Calculated properties

Calculations on suolunite (Ca2Si2O5(OH)2·H2O) with r²SCAN yield an electron band mass of 0.48 m0. With r²SCAN+rVV10 with HSE06 band edges, we obtain for a fcc Ag (100) contact to orthorhombic SrHfO3 (010) (remark: this method failed a lab check: a barrier's change between two metals on one substrate) a Φ_Bn of 2.29 eV and a Φ_Bp of 3.45 eV.